tetragonal PdS(001) covered by trirutile MgSb2O6(100) was studied in r2SCAN+rVV10, where its work of separation equals 0.636 J/m², its shortest distance across equals 2.12 Å and its interface dipole equals 0.800 eV. Within r2SCAN+rVV10, NiSi(210) with a Cu(111) overlayer is found to have a work of separation of 3.14 J/m², a work of adhesion (at most twice the metal's surface energy) of 3.14 J/m², a contact angle of 46 degrees and a spacing of 1.60 Å.